Q: What does DFT-r2SCAN give for Li2MnPoO6 (space group Pnn2, no. 34)?
A: The splitting between the top valence band and the next same-spin band is 0.00 eV.

Task: estimate the DFT-r2SCAN result for NaLaCu2F8 (space group I422, no. 97).
Answer: splitting between the top valence band and the next same-spin band 0.00 eV

Task: estimate the r2SCAN+rVV10 result for K3CeBi2Te6 (space group C2/m, no. 12).
Answer: splitting between the top valence band and the next same-spin band 0.96 eV and energy spacing ΔE between the α- and β-spin valence-band tops 0.96 eV

Task: estimate the r2SCAN+U result for potassium tetrafluoroferrate(III) (space group Pnma, no. 62).
Answer: splitting between the top valence band and the next same-spin band 0.00 eV

Task: estimate the r2SCAN+rVV10 result for TlCa2PuCl8 (space group P2/m, no. 10).
Answer: splitting between the top valence band and the next same-spin band 0.19 eV and energy spacing ΔE between the α- and β-spin valence-band tops 0.98 eV

Q: What does r2SCAN+rVV10 give for Rb3Bi3NpS8 (space group R-3m, no. 166)?
A: The splitting between the top valence band and the next same-spin band is 0.21 eV.

Task: estimate the r2SCAN+U+rVV10 result for KNiRuCl6 (space group P312).
Answer: splitting between the top valence band and the next same-spin band 0.01 eV

Task: estimate the r2SCAN+rVV10 result for Rb3Tl3AgCl8 (space group C2/m, no. 12).
Answer: splitting between the top valence band and the next same-spin band 0.00 eV

Q: What does r2SCAN+U give for PbNi2F9 (space group C2, no. 5)?
A: The splitting between the top valence band and the next same-spin band is 0.13 eV.

Q: What does r2SCAN+rVV10 give for Sr2CeInS5 (space group Cmc21, no. 36)?
A: The splitting between the top valence band and the next same-spin band is 0.00 eV and the energy spacing ΔE between the α- and β-spin valence-band tops is 1.90 eV.

Q: What does r2SCAN+U give for Sr3LaCo4O12 (space group Pm)?
A: The splitting between the top valence band and the next same-spin band is 0.06 eV.

Q: What does DFT-r2SCAN give for CaMnOSe (space group Pca21, no. 29)?
A: The splitting between the top valence band and the next same-spin band is 0.04 eV.